With r2SCAN, we obtain for intermetallic Sc2MgMn in P4/mmm, No. 123 a Vzz(Sc) of 0.42 ×10²¹ V/m², a η of the EFG at Sc of 0.00, a magnitude of e²qQ/h at the Sc site of 2.25 MHz, a max. NQR freq. (Sc) of 0.482 MHz, a Vzz(Mg) of 0.01 ×10²¹ V/m² and a Vzz(Mn) of 0.70 ×10²¹ V/m².